DFT results

r2SCAN run on PtSnTe (010) [Pca21] finished: specific surface energy = 0.51 J/m²
r²SCAN with spin–orbit coupling run on cubic Laves phase LuCo2 [Fd-3m] finished: Lu orbital magnetic moment (spin quantization axis along a) = -0.015 Bohr magnetons, Co orbital magnetic moment (spin quantization axis along a) = 0.090 Bohr magnetons
B3LYP run on BaSrTe2 [R3m] finished: theoretical E_gap = 2.92 eV
r2SCAN run on FeCu2Al7 [P4/mnc] finished: Fe 3d PDOS per atom integrated over occupied states = 7.3, normalized first moment of the occupied Fe 3d projected density of states about E_F = -1.79 eV, Cu 3d PDOS per atom integrated over occupied states = 9.7, normalized first moment of the occupied Cu 3d projected density of states about E_F = -4.29 eV, Al 3p PDOS per atom integrated over occupied states = 2.2, normalized first moment of the occupied Al 3p projected density of states about E_F = -4.18 eV